First-principles data

Sc4Ru2CuZn (space group R-3m, rhombohedral) / r2SCAN (remark: metallic, and in good metals electrons carry most of the heat) / K/G: 2.76 / longitudinal sound velocity: 5.35 km/s / transverse sound velocity: 2.64 km/s / Debye velocity: 2.96 km/s / Debye characteristic temperature: 344 K / glass limit of κ_lat: 0.90 W/mK
MgCo2S4 (space group Fd-3m, cubic), T = 300 K / r2SCAN / cubic anharmonic force as a percentage of the harmonic force at classical thermal displacements: 14 / percent 4-phonon contribution to τ⁻¹ of heat-carrying phonons: 4 / 100 × κC/(κP + κC): 2
Mn3Ga2Si4 (space group Cmcm, orthorhombic), double counting: fixed, bands: pbesol, kelvin: 600 / PBEsol+DMFT at 600 K with a fixed double counting, paramagnetic / gap in the paramagnetic DMFT spectral function: 0.0 eV / mass enhancement m*/m from DFT+DMFT: 1.68 / electronic specific heat coefficient γ per formula unit from dynamical mean-field theory: 15.8 mJ/(mol K²) / largest persistent on-site moment along one axis in the paramagnetic DMFT solution: 0.40 Bohr magnetons / largest unscreened (instantaneous) local moment along one axis within DMFT: 1.87 Bohr magnetons
Ag5Sn (space group C2, monoclinic) / r2SCAN / imaginary dielectric function ε2 (interband only) at 3 eV: 5.0 / imaginary dielectric function ε2 (interband only) at 5 eV: 4.1
La2Cu3 (space group Cmce, orthorhombic) / r2SCAN / imaginary dielectric function ε2 (interband only) at 0.5 eV: 90 / imaginary dielectric function ε2 (interband only) at 0.75 eV: 66 / imaginary dielectric function ε2 (interband only) at 1 eV: 53 / imaginary dielectric function ε2 (interband only) at 1.25 eV: 37 / imaginary dielectric function ε2 (interband only) at 1.5 eV: 31 / imaginary dielectric function ε2 (interband only) at 2 eV: 17
CsTh2As2P (space group P3m1, trigonal) / r2SCAN+rVV10 / minimum swap energy ΔE_swap over pairs of unlike atoms: 4.52 eV
wurtzite AlN (space group P6_3mc, hexagonal), Ge–Si defect pair (Ge_{Al}–Si_{Al}) / r2SCAN / trap level Et − Ev (+2/0): 3.47 eV / trap level Et − Ev (0/-2): 4.80 eV
SrAg2MnCl6 (space group R-3) / r2SCAN+U+rVV10 / Mn–Cl nearest-neighbor distance: 2.54 Å / Ag–Cl nearest-neighbor distance: 2.64 Å / Sr–Cl nearest-neighbor distance: 2.88 Å
V5Si3 (space group I4/mcm, tetragonal) / r2SCAN / formation enthalpy: -0.59 eV atom⁻¹; vs measured: formation enthalpy = -462.6 kJ/mol (tetragonal)
YIrGa3 (space group P2_1/m, monoclinic) / r2SCAN / electric field gradient Vzz at Y: 5.76 ×10²¹ V/m² / (Vxx − Vyy)/Vzz at the Y site: 0.05
Ag2WSe4 (space group I-42m, tetragonal) / a photodiode's simulation (drift-diffusion, with HSE06's gap and carriers and r2SCAN+rVV10's spectrum) (remark: for evenly absorbed light, since the calculation absorbs none) / photodiode 3 dB bandwidth: 13.56 GHz / saturation current density J_sat: 4302.8 A/cm²
LaZrSn (space group I4/mmm, tetragonal) / r2SCAN / ρλ figure of merit along the worst transport axis: 99.2 ×10⁻¹⁶ Ω m² / spin polarisation of the current: 38 %
V6O5F19 (space group Cm, monoclinic) / r2SCAN+U+rVV10 / bulk modulus K: 30 GPa
Th3N4 (space group R-3m), electrons / HSE06+SOC / S (600 K, doping 1e+18 cm⁻³): -701 μV K⁻¹ / S (600 K, doping 1e+19 cm⁻³): -503 μV K⁻¹ / S (600 K, doping 1e+20 cm⁻³): -306 μV K⁻¹ / S (600 K, doping 1e+21 cm⁻³): -125 μV K⁻¹
BiOCl(001) grown on ZnAs2(100) / r2SCAN+rVV10 with HSE06 band edges / VBO (film relative to the substrate): -3.18 eV / CBO (film relative to the substrate): -0.696 eV
Ga2MoO6 (space group P4_2/mnm, tetragonal) / r2SCAN / calculated energy gap: 1.01 eV